Compound	Symmetry	Method	Result
fluornatrocoulsellite (AlMg3CaNa3F14)	-	r²SCAN	average partial charge on sodium by Bader partitioning 0.91 e; average partial charge on calcium by Bader partitioning 1.70 e; average partial charge on magnesium by Bader partitioning 1.79 e; average partial charge on aluminum by Bader partitioning 2.64 e; average partial charge on fluorine by Bader partitioning -0.89 e
Li2PdO6H6	P-3	r2SCAN+rVV10	average partial charge on lithium by Bader partitioning 0.91 e; average partial charge on palladium by Bader partitioning 1.53 e; average partial charge on oxygen by Bader partitioning -1.15 e; average partial charge on hydrogen by Bader partitioning 0.60 e
Y2As	Cmcm	r2SCAN+rVV10	average partial charge on yttrium by Bader partitioning 1.09 e; average partial charge on arsenic by Bader partitioning -2.17 e
Ga3Ag6Sr2	R-3c	r²SCAN	average partial charge on strontium by Bader partitioning 1.41 e; average partial charge on silver by Bader partitioning -0.49 e; average partial charge on gallium by Bader partitioning 0.04 e
AlIr5Sc6	Immm	r²SCAN	average partial charge on scandium by Bader partitioning 1.61 e; average partial charge on iridium by Bader partitioning -1.91 e; average partial charge on aluminum by Bader partitioning -0.10 e
AuAg3Sr2Sb4	P-4m2	r2SCAN+rVV10	average partial charge on strontium by Bader partitioning 1.46 e; average partial charge on silver by Bader partitioning -0.28 e; average partial charge on gold by Bader partitioning -0.66 e; average partial charge on antimony by Bader partitioning -0.35 e
AlCoCe	C2/m	r²SCAN	average partial charge on cerium by Bader partitioning 1.00 e; average partial charge on cobalt by Bader partitioning -1.52 e; average partial charge on aluminum by Bader partitioning 0.52 e
NbMnBa2O6	Pnma	r2SCAN+U	average partial charge on barium by Bader partitioning 1.59 e; average partial charge on manganese by Bader partitioning 1.84 e; average partial charge on niobium by Bader partitioning 2.79 e; average partial charge on oxygen by Bader partitioning -1.30 e
Fe4Cs7S8	Cc	r2SCAN+rVV10	average partial charge on cesium by Bader partitioning 0.79 e; average partial charge on iron by Bader partitioning 0.95 e; average partial charge on sulfur by Bader partitioning -1.16 e
Al3PdHf3Ge2	P-62m	r²SCAN	average partial charge on hafnium by Bader partitioning 1.39 e; average partial charge on palladium by Bader partitioning -3.37 e; average partial charge on aluminum by Bader partitioning 1.32 e; average partial charge on germanium by Bader partitioning -2.38 e
Ni5Mn4Si3	Amm2	r²SCAN	average partial charge on manganese by Bader partitioning 0.75 e; average partial charge on nickel by Bader partitioning -0.58 e; average partial charge on silicon by Bader partitioning -0.03 e
SnHgPo	P4/nmm	r2SCAN+rVV10	average partial charge on mercury by Bader partitioning -0.06 e; average partial charge on tin by Bader partitioning 0.52 e; average partial charge on polonium by Bader partitioning -0.46 e
AuV	C2/m	r²SCAN	average partial charge on vanadium by Bader partitioning 0.54 e; average partial charge on gold by Bader partitioning -0.54 e
UCs2I5Br	Cm	r2SCAN+U	average partial charge on cesium by Bader partitioning 0.86 e; average partial charge on uranium by Bader partitioning 2.06 e; average partial charge on iodine by Bader partitioning -0.63 e; average partial charge on bromine by Bader partitioning -0.65 e
Np4BaO12	C2/m	r2SCAN+U	average partial charge on barium by Bader partitioning 1.61 e; average partial charge on neptunium by Bader partitioning 2.83 e; average partial charge on oxygen by Bader partitioning -1.08 e
Al3ZnY3	C2/m	r²SCAN	average partial charge on yttrium by Bader partitioning 1.50 e; average partial charge on zinc by Bader partitioning -1.48 e; average partial charge on aluminum by Bader partitioning -1.01 e
ZnFe2Ta	Fm-3m	r²SCAN	average partial charge on tantalum by Bader partitioning 0.76 e; average partial charge on iron by Bader partitioning -0.33 e; average partial charge on zinc by Bader partitioning -0.10 e
SnZnLi2S4	Pc	r²SCAN	average partial charge on lithium by Bader partitioning 0.89 e; average partial charge on zinc by Bader partitioning 0.97 e; average partial charge on tin by Bader partitioning 1.63 e; average partial charge on sulfur by Bader partitioning -1.09 e
CsAtF	I4/mmm	r2SCAN+rVV10	average partial charge on cesium by Bader partitioning 0.87 e; average partial charge on astatine by Bader partitioning -0.02 e; average partial charge on fluorine by Bader partitioning -0.85 e
Cr4CuSe8	F-43m	r²SCAN	average partial charge on copper by Bader partitioning 0.50 e; average partial charge on chromium by Bader partitioning 1.22 e; average partial charge on selenium by Bader partitioning -0.67 e
Zn3Rh3O8	R-3m	r²SCAN	average partial charge on zinc by Bader partitioning 1.35 e; average partial charge on rhodium by Bader partitioning 1.45 e; average partial charge on oxygen by Bader partitioning -1.05 e
Al3AgSc2	P-6m2	r²SCAN	average partial charge on scandium by Bader partitioning 1.42 e; average partial charge on silver by Bader partitioning -1.94 e; average partial charge on aluminum by Bader partitioning -0.30 e
Pt3NiGe4	Pm	r²SCAN	average partial charge on nickel by Bader partitioning -0.01 e; average partial charge on platinum by Bader partitioning -0.68 e; average partial charge on germanium by Bader partitioning 0.51 e
HfZrCuZn	P4mm	r²SCAN	average partial charge on hafnium by Bader partitioning 1.23 e; average partial charge on zirconium by Bader partitioning 1.16 e; average partial charge on copper by Bader partitioning -1.26 e; average partial charge on zinc by Bader partitioning -1.12 e
CsLiTiS3	Cmcm	r²SCAN	average partial charge on cesium by Bader partitioning 0.81 e; average partial charge on lithium by Bader partitioning 0.90 e; average partial charge on titanium by Bader partitioning 1.84 e; average partial charge on sulfur by Bader partitioning -1.18 e
Sr2P3	Pnna	r²SCAN	average partial charge on strontium by Bader partitioning 1.41 e; average partial charge on phosphorus by Bader partitioning -0.94 e
Na2KSbF6	R3	r²SCAN	average partial charge on potassium by Bader partitioning 0.90 e; average partial charge on sodium by Bader partitioning 0.90 e; average partial charge on antimony by Bader partitioning 2.21 e; average partial charge on fluorine by Bader partitioning -0.82 e
C10H10BaO8S2	C2/c	r2SCAN+rVV10	average partial charge on barium by Bader partitioning 1.75 e; average partial charge on hydrogen by Bader partitioning 0.30 e; average partial charge on carbon by Bader partitioning -0.05 e; average partial charge on oxygen by Bader partitioning -1.38 e; average partial charge on sulfur by Bader partitioning 3.39 e
CuPdSrSb2	I-4m2	r²SCAN	average partial charge on strontium by Bader partitioning 1.43 e; average partial charge on palladium by Bader partitioning -0.61 e; average partial charge on copper by Bader partitioning -0.01 e; average partial charge on antimony by Bader partitioning -0.41 e
TiAl2Br8	C2/c	r2SCAN+U+rVV10	average partial charge on aluminum by Bader partitioning 2.36 e; average partial charge on titanium by Bader partitioning 1.47 e; average partial charge on bromine by Bader partitioning -0.77 e
Zr2HfScO	P4/mmm	r²SCAN	average partial charge on scandium by Bader partitioning 1.29 e; average partial charge on hafnium by Bader partitioning -0.79 e; average partial charge on zirconium by Bader partitioning 0.52 e; average partial charge on oxygen by Bader partitioning -1.54 e
Pd3Y2Ca	P4/mmm	r²SCAN	average partial charge on calcium by Bader partitioning 1.34 e; average partial charge on yttrium by Bader partitioning 1.66 e; average partial charge on palladium by Bader partitioning -1.55 e